Calculated properties

PBEsol+DMFT predicts that monoclinic Sc3CoRh2Pt6 (space group #12) ((001) biaxial strain, ε_∥ = -3.6%, ε_⊥ = 0) has a largest screened d-shell local moment in the paramagnetic phase of 1.176 μ_B, a maximum equal-time d-shell moment of 1.705 μ_B and a mass enhancement m*/m of 1.694.
DFT (r2SCAN) predicts that rhombohedral scandium(III) selenide (space group #167) has a r2SCAN-calculated gap in the absence of spin-orbit effects of 1.45 eV. As measured, Sc2Se3 (Fddd) has a band gap of 2.13 eV.
DFT (PBEsol) gives Sr2RhCoN (space group P4/mmm) a volumetric mass density of 5.599 g cm⁻³, an average nearest-neighbor distance of 2.450 angstrom, an a of 5.276 angstrom, a unit-cell parameter c of 3.741 angstrom and an avg. NN distance at the Co site (8 neighbors) of 3.234 angstrom.
DFT (r2SCAN) predicts that Y6Cu2Ag (space group Immm) has a spectral width of the indefinite-permittivity range of 0.00 eV and a mean imaginary part of the interband dielectric function from 800 to 2500 nm of 39.
DFT (PBEsol) predicts that MnFe2Ni (space group R-3m) (remark: doubtful) has a magnetic moment per atom of 0.62 μ_B/atom.
DFT (r2SCAN) gives tetragonal LiEuCo4P4 (space group #123) a m(Eu) of 6.73 μ_B and a m(Co) of 0.37 μ_B.
DFT (r2SCAN) gives orthorhombic LiSrN (space group #62) a CBM effective mass of 0.28 m_e.
DFT (r2SCAN) gives triclinic LiLa5Si4ON10 (space group #1) a volumetric mass density of 5.60 g cm⁻³, a ΔE vs. competing phases of -18 meV/atom and a cohesive energy (E_coh) of 6.02 eV per atom.
BLYP predicts that orthorhombic Ti3ZrC3 (space group #63) (using the Ti3VC3 cell parameters) has a calculated band gap E_g of 0.00 eV.
DFT (r2SCAN) gives Mg5Zn2In4 (space group Pbam) a plasma energy ħω_p of 6.22 eV, an rms band velocity at the Fermi level of 9.48 ×10⁵ m/s, a ρλ of 12.9 ×10⁻¹⁶ Ω m², a minimum plasma energy ħω_p of 5.16 eV, a largest intraband plasma frequency of 7.23 eV and a resistivity–mean free path product along the best axis of 10.4 ×10⁻¹⁶ Ω m².
DFT (r2SCAN) gives orthorhombic PuMnAl2 (space group #63) an E_f of -0.39 eV per atom.
r2SCAN + SOC gives hole carriers in tetragonal Li2CaHfF8 (space group #82) (remark: The holes are so heavy that they may hop rather than move in bands, which the calculation assumes) a thermoelectric power (TEP) at 600 K with doping of 1e+18 per cubic centimetre of 880 μV K⁻¹, a thermoelectric power (TEP) at 600 K with doping of 1e+19 per cubic centimetre of 682 μV K⁻¹, a thermoelectric power (TEP) at 600 K with doping of 1e+20 per cubic centimetre of 483 μV K⁻¹ and a thermoelectric power (TEP) at 600 K with doping of 1e+21 per cubic centimetre of 284 μV K⁻¹.